Computed values

Q: What does r2SCAN meta-GGA give for palmierite-type Ba$_3$Nb$_2$O$_8$(11$\bar{2}$3) surface?
A: The specific surface energy is 0.66 J/m².